Calculated properties

TaSiI3Cl5 (space group Pm) by r2SCAN+rVV10 => unit cell volume 683.2 Å³, number of formula units Z 2
In2GaN2As (space group P3m1) by HSEsol => conventional cell volume 103.4 Å³, number of formula units Z 1